First-principles data

ZrCo3B3C (space group P63/m) was studied in GGA-PBE, where its volume of the conventional unit cell (Z = 2) equals 144.6 Å³.
Si (space group Ia-3) was studied in PET-MAD-S 1.6 (machine-learned potential), where its volume of the conventional unit cell (16 atoms) equals 293.7 Å³.